Calculated properties

K3TaS4 in Pnma; r²SCAN+rVV10; conventional cell volume (32 atoms) 916.8 Å³
In$_{3}$CuSr$_{2}$ in Cm; r²SCAN; unit cell volume 328.7 Å³; number of formula units Z 2